Simulation summary

formula; symmetry; system; theory; result
Ti3Ta3Si4; Amm2; (0 0 1)-oriented surface, outermost layer a half-occupied layer of Si, subsurface Ti; r2SCAN; electron work function 4.32 eV
Sr3Au2; P4/mbm; -; r2SCAN; "spectral extent of optical hyperbolicity 0.00 eV; interband ε2 averaged over 800–2500 nm 37"
NbS3Br; C2/m; -; r2SCAN+rVV10; enthalpy of formation -0.85 eV atom⁻¹
CH3NH3AsO2·H2O; P21; -; HSE06; calculated bandgap 5.15 eV
Ho2Co7B3; P6/mmm; -; r2SCAN; "E above hull 30 meV atom⁻¹; ρ 9.42 g cm⁻³; non-4f contribution to the total magnetic moment 5.66 μB per formula unit"
SrTi(AsO4)2; C2/m; p-type conduction; r2SCAN+SOC; "S at carrier concentration 1e+18 cm⁻³ and T = 600 K 770 μV/K; S at carrier concentration 1e+19 cm⁻³ and T = 600 K 572 μV/K; S at carrier concentration 1e+20 cm⁻³ and T = 600 K 374 μV/K; S at carrier concentration 1e+21 cm⁻³ and T = 600 K 178 μV/K"
hexagonal Ti5Si3 (10-10)/hexagonal ZrB2 (10-11); -; -; r2SCAN+rVV10; "interfacial work of separation 4.10 J m⁻²; shortest interatomic distance across the interface 2.20 Å; work function difference (Ti5Si3 minus ZrB2) -0.47 eV"
alpha-Mg3Sb2; -; Li_i; r2SCAN+rVV10 with HSE06 band edges; "charge-state transition level (+/0) referenced to the VBM 0.62 eV; charge-state transition level (+/0) under the CBM 0.00 eV"
Co7In; Fm-3m; lattice fixed to that of Rh7In; PBEsol+DMFT; "largest long-lived d-shell local moment in the paramagnetic state 1.847 μ_B; maximum equal-time d-shell moment 1.983 μ_B"
Sr2CuIn3; Cm; -; r2SCAN; "reflectance trough wavelength 400 nm; reflectivity at the dip 51 %"
CuPdS2; Pmna; -; r2SCAN; bulk modulus B0 95 GPa
Co7Pt; Fm-3m; -; r2SCAN; "DOS at the Fermi level (SOC included) 0.81 per eV per atom; cohesive energy including spin-orbit coupling 4.70 eV atom⁻¹"
La8P3Te4Se; R-3m; -; r2SCAN+rVV10; "average QTAIM charge of La 1.58 e; average QTAIM charge of P -1.91 e; average QTAIM charge of Te -1.35 e; average QTAIM charge of Se -1.49 e"
Ni3Te2; C2/m; -; r2SCAN+rVV10; "ħω_p (intraband, unscreened) 4.67 eV; lowest of the three principal unscreened plasma energies 3.47 eV; lowest plasmon frequency 17.67 eV; plasmonic quality factor −ε1/ε2 at 633 nm 0.12; solar absorptance αs (opaque) 44 %; visible transmittance T_vis at a film thickness of 10 nm 43 %"
CsLiReBr6; P-31c; -; r2SCAN+rVV10; "principal component of the electric field gradient at the bromine site 33.0 ×10²¹ V/m²; (Vxx − Vyy)/Vzz at the Br site 0.16; unsigned quadrupole coupling constant (QCC) of Br 246 MHz; highest zero-field quadrupole resonance frequency of the Br nuclei 124 MHz"
Ge8Te7Se; R3m; -; r2SCAN+rVV10; enthalpy of formation -0.05 eV atom⁻¹